Simulation summary

YNi<sub>4</sub>Pt (Cmmm) by r2SCAN meta-GGA -> incompressibility 174 GPa
AgHf<sub>2</sub>TeO<sub>8</sub> (Cmmm) by r2SCAN meta-GGA -> average Bader charge of Ag 1.11 e, average Bader charge of Hf 2.75 e, average Bader charge of Te 3.53 e, average Bader charge of O -1.27 e
ThRu<sub>2</sub>Si<sub>2</sub> (I4/mmm) by r2SCAN meta-GGA -> formation energy from the elements -0.99 eV atom⁻¹
MgPdF<sub>6</sub> (R-3) by r2SCAN shifted to the HSE06 gap -> ordinary refractive index at 589 nm 1.74, refractive index at 589 nm for light polarized along c 1.76